According to r2SCAN+U, LaCrO3 (space group Pnma) has a net magnetization of 0.0 μB per atom.

According to DFT-PBEsol, Cd2ScN (space group R-3m) has a volume of 18 Å³ per atom.

At the PBEsol+DMFT level, TiFe3Al2 (space group P4/mmm) shows a largest long-lived d-shell local moment in the paramagnetic state of 0.813 Bohr magnetons, a max. instantaneous d moment of 1.809 Bohr magnetons and a mass enhancement factor of 1.720.

At the r2SCAN+rVV10 level, C7H5NdO7S (space group P-1) shows an elastic constant C11 of 54.7 GPa, an elastic constant C12 of 30.8 GPa, an elastic constant C13 of 55.7 GPa, an elastic constant C22 of 44.8 GPa, an elastic constant C23 of 31.4 GPa and an elastic constant C33 of 173 GPa.

At the DFT-r2SCAN level, AgAs2Pd8 (space group Cm) shows an ωp of 3.35 eV, a √⟨v_F²⟩ of 3.92 ×10⁵ m/s, a λ × ρ0 of 18.3 ×10⁻¹⁶ Ω m², a plasma frequency along the direction where it is lowest of 2.88 eV, a maximum plasma frequency of 4.03 eV and a figure of merit ρλ along the optimal transport axis of 13.6 ×10⁻¹⁶ Ω m².

According to r2SCAN+rVV10, AgEuTe3Y (space group Cmcm) has an a-axis electron effective mass of 0.39 m₀, an electron effective mass along [001] of 1.1 m₀ and an effective mass of electrons along the crystallographic b axis of 1.7 m₀.

At the DFT-r2SCAN level, Ca3Ga3Ge2Ru (space group P-62m) shows an absorptive part of the interband relative permittivity at 0.5 eV of 15, an absorptive part of the interband relative permittivity at 0.75 eV of 22, an absorptive part of the interband relative permittivity at 1 eV of 37, an absorptive part of the interband relative permittivity at 1.25 eV of 19, an absorptive part of the interband relative permittivity at 1.5 eV of 20 and an absorptive part of the interband relative permittivity at 2 eV of 18.

According to r2SCAN+U+rVV10, NiSeO2 (space group C2) has a net magnetization of 0.0 μB per atom.